DFT results

r2SCAN run on CmAg5 (F-43m) finished: formation energy with spin-orbit coupling = -0.119 eV/atom, states at Fermi level with spin-orbit coupling = 0.50 per eV per atom